Simulation summary

r2SCAN+rVV10 with HSE06 band edges run on Be(H2PO2)2 (P41212) (remark: only lower bounds) finished: Fermi-level limit for hole doping measured upward from the top of the valence band = 2.21 eV